DFT results

At the BEEF-vdW level, Ba₂Ir (P6₃mc, No. 186) shows a unit-cell volume (6 atoms) of 271.3 Å³.
According to PET-MAD-S 1.6 (machine-learned potential), BiTe₃ (P4/mmm, No. 123) has a unit-cell volume (4 atoms) of 132.2 Å³.
At the DFT-r2SCAN level, Mg₃Au (P6₃/mmc, No. 194) shows a unit-cell volume of 160.1 Å³ and a number of atoms in the cell of 8.
According to PET-OMat-S (machine-learned potential), ordered Hf₀.₂₅Zr₀.₂₅Ti₀.₅O₂ (I-4m2, No. 119) has a unit-cell volume (24 atoms) of 299.0 Å³.
At the vdW-DF3-opt2 level, YAgGa₂Al (F222, No. 22) shows a unit-cell volume (Z = 4) of 376.4 Å³ and a volume per atom of 18.82 Å³.
At the r²SCAN+rVV10 level, InSeCl (indium selenide chloride) (Pmn2₁, No. 31) shows a unit-cell volume of 176.8 Å³, a number of atoms in the cell of 6 and a volume per atom of 29.47 Å³.
According to DFT-PBEsol, Ba₂HgSbBi (Cmc2₁, No. 36) has a unit-cell volume of 744.7 Å³, a number of formula units Z of 4 and a volume per atom of 37.24 Å³.
At the r²SCAN+rVV10 level, La₂S₃ (lanthanum sesquisulfide) (I-42d, No. 122) shows a unit-cell volume (Z = 16) of 1994 Å³.